DFT results

Crystal; Space group; Theory; Heat of formation [eV per atom]
WRh2Pt6; #136; r²SCAN; -0.24
Ba2Sr3Ga4; #14; r²SCAN; -0.42
Ca2CoPt3Ge4; #115; r²SCAN; -0.73
Nb6C5S; #162; SevenNet-0 (machine-learned potential); -0.47
K2PbPuBr8; #10; r²SCAN+rVV10; -1.54
FeRh3; #139; r²SCAN; -0.10
Ca2ZnSi; Amm2; optB88-vdW; -0.45
SeF; #1; r²SCAN+rVV10; -1.11
Ca4SiBr4; #12; r²SCAN+rVV10; -1.73
KAgTiF6; P312; SevenNet-l3i5+D3(BJ) (machine-learned potential); -2.84
Sc2IrIn; #225; r²SCAN; -0.73
Hf3Ni3Bi4; #220; r²SCAN; -0.24